Simulation summary

| Crystal | Space group | Method | Electronic density of states N(E_F) with SO coupling [per eV per atom] |
|---|---|---|---|
| YAu₃ | No. 223 | DFT (r2SCAN) | 0.12 |